Computed values

compound & space group & theory & DOS at E$_F$ [per eV per atom] \\
\hline
Sr5Ge7 & P-62m & DFT-r2SCAN & 0.33 \\
Hf$_3$ZrCo & Cmmm & DFT-r2SCAN & 1.01 \\
La$_3$PdC & C2/m & DFT-r2SCAN & 0.85 \\
K2CrPN4 & I-4 & DFT-r2SCAN & 0.075 \\
Cs$_9$Fe$_2$O$_8$ & C2/c & r2SCAN+U & 0.55 \\
Sr$_2$Cu$_2$Si & C2/c & DFT-r2SCAN & 0.22 \\
Sr2MgPd3Al4 & P-4m2 & DFT-r2SCAN & 0.62 \\
ZrNb2C3 & Immm & DFT-r2SCAN & 0.31 \\